Q: What does DFT-r2SCAN give for orthorhombic BiCuO4 (Cmmm) (remark: without LO-TO splitting)?
A: The highest optical phonon frequency at Γ is 608 cm-1.

Q: What does DFT-r2SCAN give for ZrRhAs (F-43m)?
A: The phonon free energy at 50 K is 33 meV atom⁻¹, the phonon free energy at 100 K is 30 meV atom⁻¹, the phonon free energy at 200 K is 14 meV atom⁻¹, the phonon free energy at 298 K is -13 meV atom⁻¹, the phonon free energy at 600 K is -139 meV atom⁻¹ and the phonon free energy at 1000 K is -365 meV atom⁻¹.

Task: estimate the PBE0 result for substitutional Ba on the Hf site in monoclinic HfO2.
Answer: metastable (2-/-) double acceptor level above the valence band 1.89 eV

Q: What does DFT-r2SCAN give for rhombohedral BaAgAl2 (R-3m)?
A: The mean interband ε″ (800–2500 nm) is 17.

Q: What does DFT-r2SCAN give for monoclinic La4Ag3Au (Pm)?
A: The optical reflectivity R at 450 nm is 46 %, the optical reflectivity R at 550 nm is 55 %, the optical reflectivity R at 633 nm is 63 % and the optical reflectivity R at 650 nm is 63 %.

Task: estimate the HSE06 with spin–orbit coupling result for hole carriers in orthorhombic BaMgSe2 (Cmcm).
Answer: thermopower S with 1e+18 carriers/cm³ at 300 K 502 μV/K, thermopower S with 1e+19 carriers/cm³ at 300 K 307 μV/K, thermopower S with 1e+20 carriers/cm³ at 300 K 138 μV/K and thermopower S with 1e+21 carriers/cm³ at 300 K 43 μV/K

Q: What does r2SCAN+U give for orthorhombic TmFeO3 (Pnma)?
A: The rms atomic displacement of thulium per Cartesian direction at 0 K is 0.031 Å, the rms atomic displacement of iron per Cartesian direction at 0 K is 0.037 Å and the rms atomic displacement of oxygen per Cartesian direction at 0 K is 0.054 Å.

Task: estimate the HSE06 with spin–orbit coupling result for hexagonal Ba3Sr3As4P2 (P-62m).
Answer: intrinsic Seebeck coefficient at 600 K -398 μV/K and intrinsic Seebeck coefficient at 900 K -342 μV/K

Q: What does DFT (LDA) give for rhombohedral InGeTe2 (R-3m) (under uniaxial strain of +1% in the [1-100] direction)?
A: The mean atomic volume is 27.1 Å³/atom.

Task: estimate the r2SCAN with hybrid band edges result for 4H-SiC with an amorphous La0.7Zr0.3O1.65 overlayer (remark: a learned potential made the glass; this method failed a lab check: barrier for electrons).
Answer: conduction band discontinuity ΔEc (positive if higher in La0.7Zr0.3O1.65) 0.298 eV

Task: estimate the r2SCAN+DMFT at 600 K with a fixed double counting, paramagnetic result for tetragonal Cr9Te (P4/nmm) (double counting: fixed, bands: r2scan, kelvin: 600).
Answer: computed paramagnetic-phase band gap from dynamical mean-field theory 0.0 eV, largest PM-state long-lived site magnetic moment along one axis calculated with DMFT 1.46 Bohr magnetons and largest equal-time local moment along one axis in DMFT 2.54 Bohr magnetons

Q: What does r2SCAN+rVV10 give for a neutral S vacancy in Nb2PS10 (P21212) (site 4c at 0.2 0.39 0.42, S-rich)?
A: The defect formation energy (no ionic relaxation) is 1.44 eV and the change in total magnetic moment is 0.0 Bohr magnetons.

Q: What does GW (G0W0 from r2SCAN) give for hexagonal ZnS (P63mc)?
A: The computed Eg is 3.66 eV.
Experimentally, ZnS (phase not stated) has a band gap of 3.54 eV (bulk).

Q: What does r2SCAN+rVV10 shifted to the HSE06 gap give for monoclinic Cs2P3Se6 (P21/c)?
A: The index of refraction at 589 nm for light polarized 61° from the c-axis is 2.44, the b-axis refractive index at 589 nm is 2.61 and the refractive index at 589 nm in a direction 24° from the a axis is 2.65.

Q: What does SCAN give for Au3Zn (Pm-3m)?
A: The formation enthalpy is -0.15 eV atom⁻¹.

Task: estimate the r2SCAN with spin–orbit coupling result for ZnAl2Te4 (P-42m).
Answer: valence-band spin splitting 0.00 meV, spin-splitting coefficient αVB 0.06 eV Å, conduction band spin-splitting energy 0.00 meV and conduction-band spin-splitting coefficient α 0.12 eV Å

Task: estimate the DFT-r2SCAN result for orthorhombic Ca5Mg2Zn (Pbam).
Answer: single-crystal elastic constant C11 41.2 GPa, single-crystal elastic constant C12 9.2 GPa, single-crystal elastic constant C13 16.4 GPa, single-crystal elastic constant C22 50.8 GPa, single-crystal elastic constant C23 15.8 GPa and single-crystal elastic constant C33 45.5 GPa

Task: estimate the DFT-r2SCAN result for trigonal ScMgIr2Ga2 (P-3m1).
Answer: modulus of rigidity (G) 62.3 GPa, Young's modulus E 159 GPa, Poisson ratio 0.28, density 10.4 g/cc, modulus of hydrostatic compression 102 GPa and AU 1.8

Task: estimate the GFN1-xTB (tight binding) result for trigonal GeSi11 (P31m).
Answer: bulk modulus 82 GPa

Task: estimate the AMSET in r2SCAN result for Rb2TiTeO6 (R3) (temperature: 300, carriers: holes, doping: 19).
Answer: AMSET-calculated hole mobility μh at 300 K 0.4 cm2/V·s, Seebeck coefficient calculated with AMSET at 300 K and a hole concentration of 10¹⁹ cm⁻³ 589 μV/K and p-type PF_max (AMSET, 300 K) 3.0 μW/(cm K²)

Q: What does r2SCAN+D4 give for orthorhombic Sr(OH)2 (Pnma)?
A: The formation enthalpy is -2.00 eV atom⁻¹.
In experiments on it, the formation enthalpy is -968.89 kJ/mol (single crystal, 298.15 K, evaluated value, derived via liquid data, dissociation pressure).

Task: estimate the DFT-r2SCAN result for trigonal Zr2Ni6Al (P-3m1).
Answer: first-neighbor distance r(Ni–Al) 2.35 Å and first-neighbor distance r(Zr–Ni) 2.68 Å

Task: estimate the DFT-PBEsol result for trigonal Ga3PSb2 (P3m1) (remark: metallic, and in good metals electrons carry most of the heat; the lattice part leaves out scattering by electrons, so may be too high).
Answer: wavenumber of the lowest-lying optical phonon at the Brillouin zone centre (negative if imaginary) 40.23 cm-1, orientation-averaged phonon thermal conductivity at 300 K 16.16 W m-1 K-1, κL (⊥ c, 300 K) 16.78 W m-1 K-1, c-axis phonon thermal conductivity κph at T = 300 K 14.91 W m-1 K-1 and isotropic average of the lattice thermal conductivity tensor at 300 K in the absence of isotopic disorder 16.45 W m-1 K-1

Q: What does DFT-r2SCAN give for orthorhombic La6Zn5Sb (Cmmm)?
A: The unscreened Drude plasma frequency ħω_p is 2.38 eV, the unscreened plasma energy (minimum over polarisation directions) is 2.23 eV, the ħω of the lowest plasmon is 12.12 eV, the plasmonic quality factor −ε1/ε2 at 633 nm is 0.38, the solar absorptance of an opaque sample is 40 % and the visible light transmission (VLT) through a 10 nm film is 26 %.